DFT results

ZrCdGa2 [P4/mmm] by SevenNet-l3i5 (machine-learned potential) -> lowest optical phonon frequency at Γ (imaginary shown as negative) 91.77 cm⁻¹
SnO2-terminated BaSnO3(001) covered by Ni(111) by r2SCAN+rVV10 (remark: this method failed a lab check: a work of adhesion's change between two substrates) -> ideal work of separation (W_sep) 1.92 J/m^2, effective work of adhesion min(W_sep, 2γ_metal) 1.92 J/m^2, equilibrium contact angle 103 °
KTl2TmCl6 [#148] by r2SCAN+rVV10 -> effective mass of electrons in the (001) plane 1.1 m_0, c-axis electron effective mass 0.55 m_0
Rh3NiGa2 [#164], +2.25% shear, axes [0001] and [11-20] by r2SCAN meta-GGA -> lowest optical phonon frequency at Γ (imaginary shown as negative) 130.7 cm⁻¹
BiSbS3 [#12], free-standing 2D crystal, 2 ML by HSE06+D3 -> cleavage energy E_cl 0.19 J/m^2
MgMo2O5 [#63] by r2SCAN+U -> largest local moment 1.01 μ_B, μ_0M 0.00 T, energy by which FM order is favored over the best competing order -34 meV per magnetic atom
K3Rh2O6 [#148] by r2SCAN meta-GGA -> free-carrier plasma frequency 0.92 eV, rms Fermi velocity ⟨v_F²⟩^(1/2) 2.33 ×10⁵ m/s, product of resistivity and mean free path 149 ×10⁻¹⁶ Ω m², smallest principal plasma frequency 0.10 eV, largest principal plasma frequency 1.59 eV, ρλ product along the best axis 50.5 ×10⁻¹⁶ Ω m²
Na4HgO3 [C2/c], (13-1) surface by the study of adsorption in HSE06+D4 (starting from r2SCAN's structures) (remark: at this coverage) -> energy of adsorption of hydrogen from D4-corrected HSE06 -0.77 eV
Ba2CaSe3 [#70] by HSE06 hybrid DFT -> calculated electronic band gap 2.74 eV
SrAg2Se2 [R-3m] by r2SCAN shifted to the HSE06 gap -> calculated optical absorption onset relative to E_g 0.03 eV, direct optical absorption onset E_onset at 10 μm⁻¹ 2.78 eV, α_direct at λ = 589 nm 7.8 per μm, theoretical maximum power conversion efficiency of a 0.5 μm thick solar cell from direct absorption 24.8 %
Sr8P5Br [I-4] by r2SCAN+rVV10 -> closest Sr–P contact distance 2.99 Å, closest Sr–Br contact distance 3.20 Å
Ba5Ge2N6 [C2/c] by r2SCAN meta-GGA -> K/G 2.71, longitudinal sound velocity v_L 4.20 km s⁻¹, shear-wave speed c_s 2.09 km s⁻¹, mean acoustic wave velocity 2.34 km s⁻¹, θ_D 256 K, κ_ph,min 0.63 W/(m·K)
Fm-3m Au(111)/Pmn21 Cu2ZnSiS4(110) by r2SCAN+rVV10 with HSE06 band edges (remark: this method failed a lab check: a barrier's change between two metals on one substrate) -> φ_Bn 1.79 eV, φ_Bp 0.91 eV
Zr2MnIr2CuAl2 [Fmm2], +2.25% biaxial strain in the (100) plane by r2SCAN meta-GGA -> a-axis lattice constant 8.554 Å, unit-cell parameter b 8.993 Å, c 12.95 Å, density 9.862 g/cm³, mean nearest-neighbour distance 2.647 Å, smallest first-neighbour distance of iridium 2.660 Å
Ca2MgReN4 [#31] by r2SCAN meta-GGA -> V/N 15.4 Å^3/atom
Nb2V3Cr [R-3m] by r2SCAN meta-GGA -> absorption cross section per unit volume of a small sphere in water from 400 to 700 nm 9.5 μm²/μm³, absorption cross section per unit volume of a small sphere in water from 700 to 1350 nm 2.7 μm²/μm³